DFT results

We ran r2SCAN+U on LiLa4Mn3O12 (P-1) and found that its spontaneous magnetization is 0.50 T and its spin polarization ratio at the Fermi level is 100 %.
When MoMn₃B₄ (Pm) is calculated with DFT-r2SCAN, the spontaneous magnetization is 1.17 T and the spin polarization ratio at the Fermi level is 11 %.
When MnCo₃As₄ (P2/m) is calculated with DFT-r2SCAN, the spontaneous magnetization is 0.57 T and the spin polarization ratio at the Fermi level is 17 %.
We ran r2SCAN+U on LaNiO₃ (I4/mcm) and found that its spontaneous magnetization is 0.21 T and its spin polarization ratio at the Fermi level is 100 %.